r²SCAN run on HfTa2C3 in P-3m1, #164 finished: resistivity times mean free path, ρλ (in the basal plane) = 10.44 10⁻¹⁶ Ω m², resistivity times mean free path, ρλ (along c) = 12.08 10⁻¹⁶ Ω m², Poisson's ratio (Hill average) = 0.203, longitudinal speed of sound in a polycrystal = 6.643 km/s, transverse speed of sound in a polycrystal = 4.056 km/s, elastic Debye temperature = 590.6 K